CaMgCu$_2$ in Pnma, No. 62 by DFT (r2SCAN) -> width of the energy range where the principal components of Re ε differ in sign 0.00 eV, average interband ε₂ between 800 and 2500 nm 55
LaNiCuIn$_2$ in P4/nmm, No. 129 by DFT (r2SCAN) -> width of the energy range where the principal components of Re ε differ in sign 0.00 eV, average interband ε₂ between 800 and 2500 nm 31
Ba$_2$PtAuIn$_4$ in Amm2, No. 38 by DFT (r2SCAN) -> width of the energy range where the principal components of Re ε differ in sign 0.00 eV, average interband ε₂ between 800 and 2500 nm 29
CaPtZn$_2$Ge in Imm2, No. 44 by DFT (r2SCAN) -> width of the energy range where the principal components of Re ε differ in sign 0.00 eV, average interband ε₂ between 800 and 2500 nm 31
AgAu$_5$Sb$_6$ in C2/m, No. 12 by DFT (r2SCAN) -> width of the energy range where the principal components of Re ε differ in sign 0.00 eV, average interband ε₂ between 800 and 2500 nm 46
Ni$_4$ZnSb in C2/m, No. 12 by DFT (r2SCAN) -> width of the energy range where the principal components of Re ε differ in sign 0.00 eV, average interband ε₂ between 800 and 2500 nm 31
SrPd2AsP in I4/mmm by DFT (r2SCAN) -> width of the energy range where the principal components of Re ε differ in sign 0.00 eV, average interband ε₂ between 800 and 2500 nm 25
Sr$_2$RhAu$_3$In$_4$ in P-4m2, No. 115 by DFT (r2SCAN) -> width of the energy range where the principal components of Re ε differ in sign 0.00 eV, average interband ε₂ between 800 and 2500 nm 39
SrPt$_2$Bi$_2$ in P4/nmm, No. 129 by r²SCAN+rVV10 -> width of the energy range where the principal components of Re ε differ in sign 0.00 eV, average interband ε₂ between 800 and 2500 nm 30
Y4Ru3Ag in P4/mmm by DFT (r2SCAN) -> width of the energy range where the principal components of Re ε differ in sign 0.00 eV, average interband ε₂ between 800 and 2500 nm 34
IrPt3Sn4 in P2/m by DFT (r2SCAN) -> width of the energy range where the principal components of Re ε differ in sign 0.07 eV, average interband ε₂ between 800 and 2500 nm 17
NbWMo in Fmm2, No. 42 by DFT (r2SCAN) -> width of the energy range where the principal components of Re ε differ in sign 0.00 eV, average interband ε₂ between 800 and 2500 nm 39
SrPt$_2$Ga$_5$ in Immm, No. 71 by DFT (r2SCAN) -> width of the energy range where the principal components of Re ε differ in sign 0.00 eV, average interband ε₂ between 800 and 2500 nm 33
La$_2$Pd$_2$Cu$_3$ in C2/m, No. 12 by DFT (r2SCAN) -> width of the energy range where the principal components of Re ε differ in sign 0.00 eV, average interband ε₂ between 800 and 2500 nm 37
SrScCu$_{10}$ in Pmmm, No. 47 by DFT (r2SCAN) -> width of the energy range where the principal components of Re ε differ in sign 0.00 eV, average interband ε₂ between 800 and 2500 nm 33
Nb$_2$PdCu in P4/mmm, No. 123 by DFT (r2SCAN) -> width of the energy range where the principal components of Re ε differ in sign 0.00 eV, average interband ε₂ between 800 and 2500 nm 41
RhIrZn$_6$ in Pmm2, No. 25 by DFT (r2SCAN) -> width of the energy range where the principal components of Re ε differ in sign 0.00 eV, average interband ε₂ between 800 and 2500 nm 34
Ca$_2$ScPt$_7$Si$_3$ in I-4m2, No. 119 by DFT (r2SCAN) -> width of the energy range where the principal components of Re ε differ in sign 0.00 eV, average interband ε₂ between 800 and 2500 nm 37
Ti2W in I4/mmm by DFT (r2SCAN) -> width of the energy range where the principal components of Re ε differ in sign 0.00 eV, average interband ε₂ between 800 and 2500 nm 34
Ca$_2$Pd$_2$In$_3$ in C2/m, No. 12 by DFT (r2SCAN) -> width of the energy range where the principal components of Re ε differ in sign 0.00 eV, average interband ε₂ between 800 and 2500 nm 38
Pd9Ge2Bi in P4/mmm by DFT (r2SCAN) -> width of the energy range where the principal components of Re ε differ in sign 0.00 eV, average interband ε₂ between 800 and 2500 nm 35
Cu$_2$F$_3$ in Imm2, No. 44 by r²SCAN+U -> width of the energy range where the principal components of Re ε differ in sign 1.13 eV, average interband ε₂ between 800 and 2500 nm 0.02
Mg$_5$Al in P1, No. 1 by DFT (r2SCAN) -> width of the energy range where the principal components of Re ε differ in sign 0.00 eV, average interband ε₂ between 800 and 2500 nm 85
RhCuGa$_2$ in Cmme, No. 67 by DFT (r2SCAN) -> width of the energy range where the principal components of Re ε differ in sign 0.00 eV, average interband ε₂ between 800 and 2500 nm 23
CaPdCu2Ga4 in R-3m by DFT (r2SCAN) -> width of the energy range where the principal components of Re ε differ in sign 0.75 eV, average interband ε₂ between 800 and 2500 nm 27
Ti$_5$Ta$_5$Mo$_2$ in C2/m, No. 12 by DFT (r2SCAN) -> width of the energy range where the principal components of Re ε differ in sign 0.00 eV, average interband ε₂ between 800 and 2500 nm 59
BaCaLa2Rh in P4/mmm by DFT (r2SCAN) -> width of the energy range where the principal components of Re ε differ in sign 0.00 eV, average interband ε₂ between 800 and 2500 nm 29
MgPd$_5$P$_2$ in Immm, No. 71 by DFT (r2SCAN) -> width of the energy range where the principal components of Re ε differ in sign 0.00 eV, average interband ε₂ between 800 and 2500 nm 36
Ba3Mg7Pt4 in C2/m by DFT (r2SCAN) -> width of the energy range where the principal components of Re ε differ in sign 0.00 eV, average interband ε₂ between 800 and 2500 nm 39
Ni2PtSe4 in P-1 by DFT (r2SCAN) -> width of the energy range where the principal components of Re ε differ in sign 0.00 eV, average interband ε₂ between 800 and 2500 nm 31
Mg$_3$Ag$_2$Ga$_4$Al$_2$ in P-3m1, No. 164 by DFT (r2SCAN) -> width of the energy range where the principal components of Re ε differ in sign 0.00 eV, average interband ε₂ between 800 and 2500 nm 41
Sc$_3$Mg$_2$Ru in Cmmm, No. 65 by DFT (r2SCAN) -> width of the energy range where the principal components of Re ε differ in sign 0.00 eV, average interband ε₂ between 800 and 2500 nm 37